| Formula | Symmetry | System | Functional | Result |
|---|---|---|---|---|
| P2 S6 Sn1 | R3 | - | r2SCAN+rVV10 | energy of formation -0.37 eV per atom |
| Ag1 Au2 La3 | P4/mmm | - | DFT (r2SCAN) | elastic constant (C11) 88.3 GPa; elastic constant (C12) 54.3 GPa; elastic constant (C13) 54.3 GPa; elastic constant (C33) 84.4 GPa; elastic constant (C44) 20.1 GPa; elastic constant (C66) 21.0 GPa |
| NbPt5Cu | P4/mmm | - | DFT (r2SCAN) | quadrupole coupling size (Cu) 4.90 MHz; highest NQR line (Cu) 2.45 MHz |
| Bi1 H1 O6 Se2 | Cmc2₁ | electrons | r2SCAN + spin-orbit coupling | highest power factor over relaxation time (300 K) 4.9 ×10¹⁰ W/(m K² s); highest power factor over relaxation time (600 K) 11 ×10¹⁰ W/(m K² s); highest power factor over relaxation time (900 K) 16 ×10¹⁰ W/(m K² s) |